At the r2SCAN+rVV10 level, AgSe3I in Pmna, #53 shows a mean electron effective mass of 0.62 m_e. According to r²SCAN, Sr10CuRu4O20 in I4/m, #87 has a mean electron effective mass of 4.90 m_e. At the r2SCAN+rVV10 level, SnSO4 in P-1, #2 shows a mean electron effective mass of 1.80 m_e. At the r2SCAN+rVV10 level, TlAcSeS in R3m, #160 shows a mean electron effective mass of 0.88 m_e. According to r2SCAN+rVV10, Cs3Pr2TbTe6 in C2/m, #12 has a mean electron effective mass of 0.47 m_e. According to r²SCAN, MgSeO3 in Pnma has a mean electron effective mass of 1.30 m_e. According to r2SCAN+rVV10, Cs3DyEr2Se6 in C2/m has a mean electron effective mass of 0.45 m_e. At the AM05 level, K6OSeS in P3m1, #156 (1/1 SL) shows a mean electron effective mass of 0.32 m_e. According to r2SCAN+U+rVV10, VN2F4 in P2/m, #10 has a mean electron effective mass of 40.00 m_e. At the r²SCAN level, K2HgCl4·H2O in Pbam, #55 shows a mean electron effective mass of 0.68 m_e. According to PBEsol, MgY2SiO6 in R-3, #148 has a mean electron effective mass of 1.41 m_e. According to r2SCAN+rVV10, K3Sn5Cl3F10 in Cmcm, #63 has a mean electron effective mass of 1.00 m_e. At the PBEsol level, Na2SiO3 in Cmc2_1, #36 shows a mean electron effective mass of 0.47 m_e. At the r²SCAN level, Tl2Ga3P3S3 in Pm, #6 shows a mean electron effective mass of 0.14 m_e. At the r2SCAN+U level, In2UBr4Cl2 in C2/m, #12 shows a mean electron effective mass of 27.00 m_e. At the HSE06 level, EuAgTeF in P4/nmm, #129 shows a mean electron effective mass of 0.23 m_e.